Formula  Symmetry  System  Functional  Remark  Result
TaWSe2Te2  P3m1  +1% biaxial strain in the (0001) plane, other dimensions held  rVV10  without LO-TO splitting  highest zone-center phonon frequency 251 cm⁻¹
RbBiBeS3  P21/m  -  r2SCAN+rVV10  -  volume 26.5 Å³ per atom
K2Li2ZrO4  C2/m  -  r2SCAN shifted to the HSE06 gap  -  refractive index at long wavelengths 1.79; electronic permittivity 3.19; refractive index at 589 nm 1.81; birefringence at long wavelengths 0.070; birefringence at 589 nm 0.076; Abbe number 41
KTlO  C2/m  at 300 K  r2SCAN+rVV10  -  lattice thermal conductivity 2.4 W/(m K); isotopically pure lattice thermal conductivity 2.4 W/(m K); lattice thermal conductivity in 100 nm grains 1.7 W/(m K); lattice thermal diffusivity 1.4 mm²/s; isochoric heat capacity 1.70 MJ/(m³ K); heat capacity weighted anharmonic linewidth percent of frequency 5.0
Zn2AlNO2  Cmc21  -  MS1  -  mean electron effective mass 0.27 electron masses
ZnPd5As  P4/mmm  -  hybrid DFT (HSE06)  -  density of states within about 0.2 eV of the Fermi level 0.242 states/eV per atom; shear modulus (Hill average) 57.52 GPa; Young's modulus (Hill average) 154.0 GPa; elastic constant C11 217.8 GPa; elastic constant C12 131.6 GPa; elastic constant C13 130.6 GPa
hexagonal ZrO  -  -  DFT (r2SCAN)  -  density of states within about 0.2 eV of the Fermi level 0.029 states/eV per atom
Gd2BiO2  I4/mmm  (100) surface, 7.7 Å film  DFT (PBEsol)  doubtful  density of states within about 0.2 eV of the Fermi level 0.224 states/eV per atom; spin polarisation near the Fermi level -17.40 %
Ca2InSi2  Cmmm  -  DFT (r2SCAN)  -  permittivity at 633 nm (ε1) -2.1; permittivity at 633 nm (ε2) 19
K3Nb3O6(BO3)2  P31m  -  r2SCAN shifted to the HSE06 gap  -  onset of direct absorption at 1 per μm 4.56 eV; theoretical onset above band gap 0.64 eV; onset of direct absorption at 10 per μm 4.84 eV; direct absorption at 589 nm 0.00 per μm; efficiency of an ideal solar cell 0.5 μm thick by direct absorption 0.0 %
CaRuF5  P21/c  -  DFT (r2SCAN)  -  largest spin moment within a sphere 0.63 μB; best other order less best altermagnet -0.2 meV per magnetic atom
Fr4RbHg3F12  Im-3m  -  DFT (r2SCAN)  -  states at the Fermi level 0.26 per eV per atom